DFT results

Calculations on strontium nitride fluoride [Fd-3m, No. 227] with r²SCAN yield a heat of formation of -2.07 eV/atom.
Calculations on Zr<sub>7</sub>Co<sub>2</sub>Pd<sub>2</sub> intermetallic [Imm2, No. 44] with r²SCAN yield a heat of formation of -0.29 eV/atom.
Calculations on Sr2Zn4Ga [P21/m] with r²SCAN yield a heat of formation of -0.28 eV/atom.
With r²SCAN, we obtain for BiIn<sub>4</sub>Sb<sub>3</sub>S<sub>12</sub> [Pm, No. 6] a heat of formation of -0.58 eV/atom.
With r²SCAN+U, we obtain for K<sub>3</sub>BaCe<sub>2</sub>O<sub>6</sub> (potassium barium cerium oxide) [C2/m, No. 12] a heat of formation of -2.81 eV/atom.
Calculations on Nb<sub>3</sub>MoSe<sub>8</sub> (niobium molybdenum selenide) [Pm, No. 6] with r²SCAN+rVV10 yield a heat of formation of -0.93 eV/atom.
Calculations on LaSrAsTe [R3m, No. 160] with HSE06+D3 yield a heat of formation of -1.83 eV/atom.
Calculations on ScRh2Pt [P4/mmm] with PET-OMat-S (machine-learned potential) yield a heat of formation of -0.77 eV/atom.
With r²SCAN+U+rVV10, we obtain for Rb<sub>3</sub>V<sub>2</sub>Br<sub>9</sub> (rubidium vanadium bromide) [P6<sub>3</sub>/mmc, No. 194] a heat of formation of -1.50 eV/atom.
Calculations on Pd<sub>3</sub>Ge (palladium germanide) [Cmcm, No. 63] with r²SCAN yield a heat of formation of -0.41 eV/atom.
Calculations on CsBiZn<sub>2</sub>Br<sub>8</sub> (cesium bismuth zinc bromide) [R-3, No. 148] with r²SCAN+rVV10 yield a heat of formation of -1.12 eV/atom.
Calculations on LiRaAgAs<sub>2</sub> (lithium radium silver arsenide) [I-4m2, No. 119] with r²SCAN yield a heat of formation of -0.76 eV/atom.